CCaMo₂Si₂ (P4/mmm); r2SCAN; energy width ΔE of the hyperbolic window: 0.00 eV; average interband contribution to Im(ε) in the 800–2500 nm range: 25
CoMoPtV (Pmmm); r2SCAN; energy width ΔE of the hyperbolic window: 0.00 eV; average interband contribution to Im(ε) in the 800–2500 nm range: 56
AcOTl₂ (P4/nmm); r2SCAN+rVV10; energy width ΔE of the hyperbolic window: 0.66 eV; average interband contribution to Im(ε) in the 800–2500 nm range: 13
AuMgZn (P6̄2m); r2SCAN; energy width ΔE of the hyperbolic window: 0.00 eV; average interband contribution to Im(ε) in the 800–2500 nm range: 74